DFT results

crystal & symmetry & case & method & result \\
\hline
NaHf$_2$Al$_7$Si & P4/nmm, tetragonal & - & r²SCAN & modulus of rigidity 64 GPa; E 152 GPa \\
Ba$_2$MnO$_3$F & P4/nmm, tetragonal & at 300 kelvin & r²SCAN+U & κ$_L$ along a 4.0 W/(m·K); phonon thermal conductivity along b 4.0 W/(m·K); κ$_L$ along c 1.9 W/(m·K) \\